Task: estimate the r2SCAN+U+rVV10 result for triclinic Fe2(NH3)10OCl4·8NH3 [P-1].
Answer: total magnetic moment 0.00 μB per formula unit

Q: What does r2SCAN+rVV10 give for monoclinic Cs2NiCrSe4 [C2/c]?
A: The net moment m per formula unit is 0.00 μB.

Q: What does r2SCAN give for SrAu [Fm-3m]?
A: The magnetic moment is 0.00 μB/formula unit.

Q: What does PBEsol give for tetragonal PtCo8 [I4/mmm]?
A: The net magnetic moment is 13.49 μB per formula unit.

Task: estimate the r2SCAN+rVV10 result for orthorhombic Y3GaO [Cmcm].
Answer: net moment per formula unit 0.00 μB

Task: estimate the r2SCAN result for hexagonal Hf5Ga3 [P63/mcm] (remark: the magnetic order is undecided).
Answer: magnetic moment 0.73 μB/formula unit

Task: estimate the HSE06+D3 result for BeIBr [Cmc21].
Answer: net moment 0.00 μB/formula unit

Task: estimate the vdW-DF2 result for SrCaScIrO6 [F-43m].
Answer: total magnetic moment 0.00 μB per formula unit

Task: estimate the r2SCAN+rVV10 result for MnVSn2Se8 [P-1] (remark: not the ground state).
Answer: magnetic moment 4.15 μB per formula unit

Task: estimate the HSE06 result for cubic Ba2MoWO6 [Fm-3m].
Answer: total magnetic moment per formula unit 2.0 μB

Task: estimate the r2SCAN+U result for monoclinic Cr2O(PO4) [C2/c].
Answer: total spin moment 0.00 μB/formula unit

Q: What does HSE06 give for double perovskite Cs2KTbCl6 (remark: other calculations of this phase find no net moment)?
A: The total spin moment per formula unit is 6.0 μB.

Task: estimate the r2SCAN result for La2FeSi4 [Amm2].
Answer: magnetic moment 0.00 μB per formula unit

Task: estimate the r2SCAN result for Y4Ge [I41/amd].
Answer: magnetic moment per formula unit 0.00 μB

Task: estimate the r2SCAN result for hexagonal Ti3B4C [P63/mmc].
Answer: magnetic moment 0.00 μB/formula unit

Q: What does HSE06 give for tetragonal MnCo2Al3 [P4/mmm] (remark: other calculations of this phase find no net moment)?
A: The net moment m per formula unit is 4.52 μB.

Task: estimate the r2SCANh result for monoclinic Li5Cu3S4 [Pm].
Answer: total spin moment 0.00 μB per formula unit

Task: estimate the r2SCAN+rVV10 result for rhombohedral bismuth orthoborate [R-3c].
Answer: magnetic moment 0.00 μB/formula unit

Q: What does r2SCAN+rVV10 give for monoclinic SnRu2Se4 [C2/m]?
A: The net moment is 0.00 μB/formula unit.

Task: estimate the r2SCAN result for Y2Sc2Tl2O [I4/mmm].
Answer: magnetic moment 0.00 μB/formula unit

Task: estimate the r2SCAN result for tetragonal LiSr8 [I4/mmm].
Answer: magnetic moment 0.00 μB/formula unit

Q: What does r2SCAN+U give for CoF2 [C2/m] (remark: the magnetic order is undecided)?
A: The total spin moment per formula unit is 1.8 μB.

Q: What does r2SCAN give for orthorhombic LuMoGe [Amm2]?
A: The magnetic moment per formula unit is 0.00 μB.

Task: estimate the r2SCAN result for Hf2TiCrN4 [Cmmm] (remark: doubtful; another spin order may be lower).
Answer: magnetic moment per formula unit 1.43 μB